First-principles data

formula, symmetry, case, functional, harmonic heat capacity at 298 K by a learned potential [J/(mol K)]
monoclinic zinc gallium oxide Zn2Ga2O5, #4, -, "PET-MAD, harmonic, at constant volume, on a structure that the potential relaxed and DFT didn't", 172.8
orthorhombic barium strontium gallium selenide BaSrGa2Se5, #61, -, "PET-MAD, harmonic, at constant volume, on a structure that the potential relaxed and DFT didn't", 215.1
rhombohedral In-Ga compound InGa2, #166, -, "PET-MAD, harmonic, at constant volume, on a structure that the potential relaxed and DFT didn't", 72.9
orthorhombic Gd-Ni-Pb compound Gd3Ni2Pb, #62, -, "PET-OMat, harmonic, at constant volume, on a structure that the potential relaxed and DFT didn't", 146.4
orthorhombic ClNSi, #29, element: N, "a learned potential, harmonic, at constant volume, without any electrons' part, on a structure that the potential relaxed and DFT didn't", 48.9
TaWSiP, Imm2, -, "a learned potential, harmonic, at constant volume, without any electrons' part, on a structure that the potential relaxed and DFT didn't", 85.6
DySnO3Cl, C2/m, -, "a learned potential, harmonic, at constant volume, without any electrons' part, on a structure that the potential relaxed and DFT didn't", 120.0
rock-salt ScS, Fm-3m, -, "a learned potential, harmonic, at constant volume, without any electrons' part, on a structure that the potential relaxed and DFT didn't", 44.4